Simulation summary

When CaHoV2O6 [Pc] is calculated with r2SCAN+U (remark: 4f levels left out), the calculated direct band gap is 0.69 eV.
When Ba2O4Y [I4/mmm] is calculated with HSE06, the calculated direct band gap is 0.49 eV.